La2Cu2Hg intermetallic [Cmmm, no. 65]
functional: DFT-r2SCAN
conventional cell volume: 239.6 Å³
number of atoms in the cell: 10
volume per atom: 23.96 Å³

MnCoRuGe (manganese cobalt ruthenium germanide) [F-43m, no. 216]
functional: DFT-r2SCAN
conventional cell volume: 204.2 Å³
number of atoms in the cell: 16

Cr3TiTe6 (chromium titanium telluride) [P-31m, no. 162]
functional: SCAN
conventional cell volume (Z = 1): 255.9 Å³

ordered Ga1.5Al0.5NP [Amm2, no. 38]
functional: PBEsol+D3
conventional cell volume (16 atoms): 244.1 Å³

Sb2Te2ClI [P3m1]
functional: PET-OMAD-S+D3(BJ) (machine-learned potential)
conventional cell volume: 183.8 Å³
number of formula units Z: 1
volume per atom: 30.64 Å³

GaSc2N3 [P3m1]
functional: DFT-PBE
conventional cell volume: 162.7 Å³
number of atoms in the cell: 12

Tl3VSe4 (thallium vanadium selenide) [I-43m, no. 217]
functional: r2SCAN+rVV10
conventional cell volume (16 atoms): 461.6 Å³

TaAu4 intermetallic [I4/m, no. 87]
functional: HISS+SOC
conventional cell volume: 170.0 Å³
number of atoms in the cell: 10
volume per atom: 17.00 Å³

Sr2MnScO6 (strontium manganese scandium oxide) [Fm-3m, no. 225]
functional: DFT-r2SCAN
conventional cell volume: 485.6 Å³
number of formula units Z: 4

Li2VHO2 [P-3m1, no. 164]
functional: DFT-r2SCAN
conventional cell volume: 51.78 Å³
number of formula units Z: 1

MgHfN2 (magnesium hafnium nitride) [R-3m, no. 166]
functional: DFT-r2SCAN
conventional cell volume (hexagonal axes): 134.2 Å³
number of formula units Z: 3

SrMg2Cu [R3m]
functional: DFT-r2SCAN
conventional cell volume (hexagonal axes, 12 atoms): 326.8 Å³
volume per atom: 27.24 Å³

LaAg5Se4 [C2/m]
functional: MACE-MPA-0 (machine-learned potential)
conventional cell volume: 500.6 Å³
number of formula units Z: 2

NbC (niobium carbide) [Pm-3m, no. 221]
functional: DFT (LDA)
conventional cell volume: 80.21 Å³
number of atoms in the cell: 6

SrCu2Si (strontium copper silicide) [P6_3/mmc, no. 194]
functional: DFT-r2SCAN
conventional cell volume (Z = 2): 156.2 Å³
volume per atom: 19.53 Å³

Cs2ZnI2Br2 [Ama2, no. 40]
functional: r2SCAN+rVV10
conventional cell volume: 1186 Å³
number of formula units Z: 4

CrRh3Ga2 intermetallic [Cmmm, no. 65]
functional: DFT-r2SCAN
conventional cell volume: 327.4 Å³
number of formula units Z: 4

Ca5N3 (calcium nitride) [C2/m, no. 12]
functional: r2SCAN+rVV10
conventional cell volume (16 atoms): 335.0 Å³

HfPt2Zn [P4/mmm]
functional: HSEsol+SOC
conventional cell volume (Z = 1): 62.83 Å³

CoPt3Al4 intermetallic [R3, no. 146]
functional: EAM (force field)
conventional cell volume (hexagonal axes, 24 atoms): 355.3 Å³

Sn2Se [P63/mmc]
functional: r2SCAN+SOC
conventional cell volume (6 atoms): 159.4 Å³

fcc Li
functional: DFT-PBEsol
conventional cell volume (4 atoms): 81.42 Å³

SiS2-type BeCl2
functional: r2SCAN+D3(BJ)
conventional cell volume (Z = 4): 259.1 Å³
volume per atom: 21.59 Å³

La2IrSi2 (lanthanum iridium silicide) [C2/m, no. 12]
functional: DFT-r2SCAN
conventional cell volume (Z = 4): 467.8 Å³

Li2NiW2O8 (lithium nickel tungsten oxide) [P-1, no. 2]
functional: r2SCAN+U
conventional cell volume (13 atoms): 134.0 Å³

Zr8NbMoGa6 intermetallic [I-42m, no. 121]
functional: r2SCAN+SOC
conventional cell volume (32 atoms): 607.6 Å³

MnRuAs (manganese ruthenium arsenide) [P4/nmm, no. 129]
functional: DFT-r2SCAN
conventional cell volume (6 atoms): 95.34 Å³

ordered VRhGa0.5Al0.5 [P-6m2, no. 187]
functional: DFT-PBEsol
conventional cell volume (6 atoms): 80.54 Å³

SnO2 (tin oxide) [P1, no. 1]
functional: DFT-HSE06
conventional cell volume: 333.6 Å³
number of formula units Z: 4

AlSb (aluminum antimonide) [P4/mmm, no. 123]
functional: DFT-r2SCAN
conventional cell volume: 102.1 Å³
number of atoms in the cell: 4
volume per atom: 25.51 Å³

alpha-ZrSi [Pnma]
functional: PET-MAD-S 1.6 (machine-learned potential)
conventional cell volume: 141.6 Å³
number of atoms in the cell: 8

TaMo2WS8 (tantalum molybdenum tungsten sulfide) [Imm2, no. 44]
functional: r2SCAN+D3(BJ)
conventional cell volume: 437.3 Å³
number of formula units Z: 2
volume per atom: 18.22 Å³